Simulation summary

At the r2SCAN+rVV10 level, orthorhombic NaGaBr4 (sodium tetrabromogallate) (No. 62) shows a specific isochoric heat capacity cv at T = 298 K of 0.349 J g⁻¹ K⁻¹.
At the DFT-r2SCAN level, Li2CuBr4 (C2/m) shows an electron effective mass along a direction 8° from [101] of 7.2 m_e and an effective electron mass in the b direction of 9.5 m_e.
At the r2SCAN+rVV10 level, glassy Zn0.59Si0.21W0.2Ox (remark: a learned potential made the glass) shows a mass per unit volume of 5.20 g/cm3.
According to DFT-r2SCAN, monoclinic LiYO2 (No. 14) has a shear modulus of elasticity of 50 GPa and an elastic modulus of 132 GPa.
According to DFT-r2SCAN, orthorhombic Sc3Ni4Ge2Si2 (No. 71) has an average Bader charge of Sc of 1.58 e, an average Bader charge of Ni of -0.49 e, an average Bader charge of Ge of -0.46 e and an average Bader charge of Si of -0.93 e.
According to r2SCAN+rVV10, zinc thiogallate (100) [I-4] on hafnium oxide (001) [P4_2/nmc] has an ideal work of separation (W_sep) of 0.43 J m-2, a minimum interfacial distance of 2.81 Å and an interface dipole (ID) of -1.42 eV.
At the DFT-r2SCAN level, BiPdSbO6 (P312) (at 600 K) shows a lattice thermal conductivity along the a axis within a single 100 nm grain of 3.2 W/(m K), a b-axis κph within one 100 nm crystallite of 3.2 W/(m K) and an intragranular κ_lat along the c axis (grain size 100 nm) of 2.5 W/(m K).
At the DFT-r2SCAN level, monoclinic Rb2NaIn3Br6 (No. 12) shows a r2SCAN Eg w/o SOC of 2.81 eV.